With DFT-HSE06, we obtain for V₃WS₆Te₂ [P3m1] (remark: another spin order may be lower) a net magnetic moment of 3.01 μB/formula unit.
With SCAN, we obtain for VIrO₃ [R3c] (remark: not the ground state) a total magnetic moment of 0.00 μB/formula unit.
Calculations on Pu2TcN3 [Immm] with DFT-r2SCAN yield a net moment per formula unit of 0.00 μB.
With DFT-r2SCAN, we obtain for VMn₂Te₄ [C2/m] a magnetic moment of 11.00 μB per formula unit.
With DFT-r2SCAN, we obtain for Ga₂PtIrFe₂Ti₂ [P4̄m2] a magnetic moment of 0.00 μB/formula unit.
With PBE+D3, we obtain for B27-TiB a net moment per formula unit of 0.00 μB.
With DFT-r2SCAN, we obtain for Cu₃CoCd₄ [P4/mmm] (remark: another spin order may be lower) a magnetic moment per formula unit of 1.70 μB.
Calculations on RuIr3Co [C2/m] with DFT-r2SCAN yield a magnetic moment of 2.37 μB/formula unit.
With DFT-r2SCAN, we obtain for NbScS₄ [P2] a net moment per formula unit of 0.00 μB.
With DFT-r2SCAN, we obtain for BiPO₄ [I4̄2m] a magnetic moment of 0.00 μB per formula unit.
Calculations on PdHf₅Ca [P2₁/m] with DFT-r2SCAN yield a total magnetic moment per formula unit of 0.00 μB.
Calculations on Cr₂Te₃ [R3̄] with DFT-r2SCAN yield a net magnetic moment of 0.11 μB/formula unit.
Calculations on Al₂MnCr₃ [P4/mmm] with DFT-r2SCAN yield a total magnetic moment per formula unit of 5.74 μB.
With DFT-r2SCAN, we obtain for monoclinic Nb₂CuO₆ a total magnetic moment of 0.00 μB/formula unit.
Calculations on Hf₂CsGeTe₂ [P6₃/mmc] with r2SCAN+rVV10 yield a total spin moment of 0.00 μB per formula unit.
With DFT-PBE, we obtain for NbTiO₄ [I4̄m2] a magnetic moment per formula unit of 0.61 μB.
Calculations on MnCs₃S₃ [Cmce] with r2SCAN+rVV10 yield a net magnetisation of 0.00 μB per formula unit.
Calculations on NaIrSe2 [P63/mmc] with r2SCAN+rVV10 yield a net moment of 0.00 μB/formula unit.
With r2SCAN0, we obtain for BaF2 [P4/nmm] a net magnetic moment of 0.00 μB/formula unit.
With rVV10, we obtain for HfV₃SSe₇ [Cm] (remark: another spin order may be lower) a total spin moment of 3.21 μB per formula unit.
With DFT-r2SCAN, we obtain for Al₂BeSiP₄ [Pc] a total spin moment of 0.00 μB per formula unit.
With r2SCAN+rVV10, we obtain for TaCs₃Cl₇ [P4/mbm] a net magnetisation of 1.00 μB per formula unit.
With rMS-RPBEl, we obtain for FeBa₃Sb₂O₆ [P3̄m1] (remark: another spin order may be lower) a magnetic moment of 4.14 μB per formula unit.
With DFT-r2SCAN, we obtain for ZnSc4N3 [P63/mmc] a total magnetic moment of 0.29 μB per formula unit.
With DFT-PBE, we obtain for TlBOF₂ [Pnma] a net magnetic moment of 0.00 μB/formula unit.
Calculations on TaRuNiTe₂ [P2₁] with r2SCAN+rVV10 yield a net moment per formula unit of 0.00 μB.
Calculations on Mn₈Ti₂ZrHf [P3m1] with DFT-r2SCAN yield a total magnetic moment of 0.00 μB/formula unit.
With DFT-PBEsol, we obtain for Pr2SbO2 [I4/mmm] (remark: 4f moments left out) a net magnetic moment of 0.00 μB per formula unit.
With DFT-PBE, we obtain for Sr₂Li₂BN₃ [R3̄m] a total magnetic moment of 0.00 μB/formula unit.
Calculations on Fe₂LiRbO₄ [R3] with r2SCAN+U yield a total spin moment of 0.00 μB/formula unit.
With DFT (LDA), we obtain for VCl₂I [Cmcm] (remark: another spin order may be lower) a total spin moment of 1.53 μB/formula unit.
With DFT-r2SCAN, we obtain for TiPrSbO₆ [P312] (remark: 4f moments left out) a total magnetic moment per formula unit of 0.00 μB.